First-principles data

With HSE12s, we obtain for BaSrNi<sub>2</sub>O<sub>6</sub> (space group Fm-3m) (remark: doubtful) a volume of the conventional unit cell of 474.9 Å³ and a number of formula units Z of 4. With PBE+D3(BJ), we obtain for Hf<sub>3</sub>ZrS<sub>8</sub> (space group P2/m) a volume of the conventional unit cell of 259.9 Å³, a number of formula units Z of 1 and a volume per atom of 21.66 Å³. Calculations on Hg2MgS2Se (space group I-4m2) with PET-OMAD-S (machine-learned potential) yield a volume of the conventional unit cell of 304.5 Å³ and a number of formula units Z of 2. Calculations on ScInTe<sub>2</sub> (space group R-3m) with DFT (r2SCAN) yield a volume of the conventional unit cell (hexagonal axes, Z = 3) of 370.1 Å³ and a volume per atom of 30.84 Å³. Calculations on L21 Co<sub>2</sub>VGa with DFT (PBEsol) yield a volume of the conventional unit cell of 183.7 Å³ and a number of atoms in the cell of 16. With DFT (PBEsol), we obtain for ordered Ta<sub>3</sub>Sn<sub>0.25</sub>Ge<sub>0.25</sub>Si<sub>0.5</sub> (space group Fm-3) a volume of the conventional unit cell (64 atoms) of 1083 Å³ and a volume per atom of 16.92 Å³. With rev-vdW-DF2, we obtain for Sr<sub>2</sub>CdGe<sub>2</sub>OS<sub>6</sub> (space group P-42<sub>1</sub>m) a volume of the conventional unit cell of 577.2 Å³ and a number of atoms in the cell of 24. With PET-OMat-S+D3(BJ) (machine-learned potential), we obtain for BeZnS<sub>2</sub> (space group P-4m2) a volume of the conventional unit cell (Z = 1) of 66.23 Å³. Calculations on NbVRe<sub>2</sub> (space group Fm-3m) with MACE-MPA-0 (machine-learned potential) yield a volume of the conventional unit cell (16 atoms) of 244.5 Å³ and a volume per atom of 15.28 Å³. Calculations on Nb<sub>5</sub>Se<sub>4</sub> (space group I4/m) with DFT (r2SCAN) yield a volume of the conventional unit cell of 341.0 Å³, a number of formula units Z of 2 and a volume per atom of 18.95 Å³. Calculations on La<sub>3</sub>Ru<sub>2</sub>Ga<sub>2</sub> (space group P2<sub>1</sub>/m) with DFT (r2SCAN) yield a volume of the conventional unit cell of 987.0 Å³, a number of atoms in the cell of 42 and a volume per atom of 23.50 Å³. Calculations on EuBi17Sb6Se35Br (space group Pm) with r2SCAN+rVV10 yield a volume of the conventional unit cell (60 atoms) of 1767 Å³ and a volume per atom of 29.45 Å³. Calculations on V2TaAsS6 (space group Cm) with PBE+D3(BJ) yield a volume of the conventional unit cell of 373.1 Å³ and a number of atoms in the cell of 20. With MACE-MPA-0 (machine-learned potential), we obtain for TaAsTe (space group P4/nmm) a volume of the conventional unit cell (Z = 2) of 143.4 Å³. With DFT (r2SCAN), we obtain for Hf<sub>3</sub>Si (space group I-4) a volume of the conventional unit cell (Z = 8) of 634.9 Å³ and a volume per atom of 19.84 Å³. With hybrid DFT (HSE06), we obtain for Cs2NaInBr6 (space group Fm-3m) a volume of the conventional unit cell of 1427 Å³ and a number of atoms in the cell of 40. With PET-OMat-S+D3(BJ) (machine-learned potential), we obtain for TaNbBr5Cl3 (space group P1) a volume of the conventional unit cell of 275.6 Å³ and a number of atoms in the cell of 10. Calculations on Ta2NbMn3 (space group P4/mmm) with DFT (r2SCAN) yield a volume of the conventional unit cell of 84.90 Å³, a number of atoms in the cell of 6 and a volume per atom of 14.15 Å³. Calculations on BaRhH3 (space group Pm-3m) with DFT (PBEsol) yield a volume of the conventional unit cell (5 atoms) of 57.70 Å³. Calculations on Sc3In3WO12 (space group R3) with hybrid DFT (HSE06) yield a volume of the conventional unit cell (hexagonal axes) of 676.0 Å³ and a number of formula units Z of 3. Calculations on BaZnGa<sub>2</sub>Ge (space group I-4m2) with DFT (PBEsol) yield a volume of the conventional unit cell of 215.0 Å³ and a number of formula units Z of 2. Calculations on Zr<sub>4</sub>TiC<sub>5</sub> (space group I4/mmm) with r2SCAN+SOC yield a volume of the conventional unit cell of 251.1 Å³ and a number of formula units Z of 2. With DFT (r2SCAN), we obtain for LiPa<sub>2</sub>TaO<sub>8</sub> (space group P-42m) a volume of the conventional unit cell of 145.3 Å³ and a number of atoms in the cell of 12. With DFT (LDA), we obtain for PbSeO3 (space group P21/m) a volume of the conventional unit cell (10 atoms) of 148.7 Å³ and a volume per atom of 14.87 Å³.